Calculated properties

ZnSiSbAs in I212121
functional: GGA-PBEsol
me*: 0.05 m_0